Task: estimate the r2SCAN result for zircon-type scandium orthoarsenate (T/K = 300).
Answer: upper cut-off frequency enclosing 50% of the integrated spectral thermal conductivity κ(ω) 102 cm^-1 and upper cut-off frequency enclosing 90% of the integrated spectral thermal conductivity κ(ω) 261 cm^-1

Task: estimate the r2SCAN result for ordered Mg0.5Cd0.25Zn0.25O (I-42m, No. 121) (T/K = 600).
Answer: upper cut-off frequency enclosing 50% of the integrated spectral thermal conductivity κ(ω) 71 cm^-1 and upper cut-off frequency enclosing 90% of the integrated spectral thermal conductivity κ(ω) 245 cm^-1